Calculated properties

* ScInGaN3 (No. 156): PET-OMat-S+D3(BJ) (machine-learned potential) G_H 95.77 GPa, polycrystalline Young's modulus (Hill) 246.6 GPa, C11 347.3 GPa, C12 144.7 GPa, C13 98.51 GPa, C33 364.2 GPa
* MoTiN2 (No. 187), constrained to the HfTiN2 lattice: PBE density of states within about 0.2 eV of the Fermi energy 0.690 states/eV per atom, mean Fermi velocity ⟨v_F⟩ 3.138 10⁵ m/s
* AlBN2 (Cm), S substituting for N (site 5 of 6), 1 in 18: rev-vdW-DF2 lattice parameter along the a axis 11.53 angstrom, lattice parameter b 2.756 angstrom, c 7.743 angstrom, d_avg (doped site to nearest atom) 1.794 angstrom, relative change in mean atomic volume 5.237 %
* RhCu6Au (Fm-3m): r²SCAN density 11.25 g/cc, atomisation energy per atom 4.04 eV per atom, electronic DOS g(E_F) 0.441 per eV per atom
* PaO2Cl (P21/c): r²SCAN mean atomic volume 18.5 Å3/atom
* K2BeC4 (No. 122): r²SCAN density 1.81 g/cc, signed distance to the hull of all other phases (positive above) 229 meV atom⁻¹, atomisation energy per atom 5.00 eV per atom
* Tl2MoO4 (No. 70): HSE06 theoretical band gap 3.68 eV
* LiLu2S3 (Immm): isotropic Eliashberg theory in PBEsol superconducting critical temperature T_c from the isotropic Eliashberg equations 0.0 K
* Al2PN (No. 115): PBE lowest zone-center optical phonon frequency (negative if imaginary) 211.5 cm-1
* β-NiUO4: r2SCAN+U density 8.24 g/cc, signed distance to the hull of all other phases (positive above) 10 meV atom⁻¹
* NO3Cl (No. 11): vdW-DF3-opt2 density 2.03 g/cc
* alpha-PbO2-type MgH2, (010) surface plane: r²SCAN specific surface energy 0.58 J/m²
* beta-CdIn2Se4 (No. 82): PBEsol lowest zone-center optical phonon frequency (negative if imaginary) 57.02 cm-1, average κ_L at 300 K 3.383 W/(m·K), κ_lat ⊥ c at 300 K 3.091 W/(m·K), κ_ph ∥ c at 300 K 3.965 W/(m·K), mean phonon thermal conductivity κ_ph at 300 K, excluding phonon-isotope scattering 3.432 W/(m·K)
* Na5GaO4 (No. 105): r²SCAN density 2.92 g/cc, atomisation energy per atom 3.61 eV per atom; vs experiment: Na5GaO4 (orthorhombic, Pbca): density 3.04 g/cm³
* TiSnTe (No. 129): r2SCAN+rVV10 magnetic moment per atom 0.00 μB per atom
* Co6PdPt (No. 187): r²SCAN maximum local moment m_max 2.05 μB, J_s 1.46 T, magnitude of the spin polarization at the Fermi level 38 %, energy of the lowest non-ferromagnetic order relative to the ferromagnetic state 97 meV per magnetic atom